Crystal	Space group	Theory	Magnetic moment [μB per formula unit]
K2SbF5	Cmcm	r²SCAN+rVV10	0.00